At the Meep, on r2SCAN with the gap of HSE06 level, rhombohedral Zn4Ca2BaON4 (R-3m) shows a WGP extinction ratio at 193 nm of 38.1 dB and a WGP transmission T (λ = 193 nm) of 26 %.
According to DFT (r2SCAN), the fluorine–vacancy complex (FO–VO) in rhombohedral LAO has a minimum computed energy of the pair at 5.37 Å relative to the pair at its shortest separation (total charge +3) of -0.15 eV.